Simulation summary

Task: estimate the HSE06 result for Tl2AgGaF6 in Fm-3m.
Answer: conventional cell volume 663.2 Å³ and number of atoms in the cell 40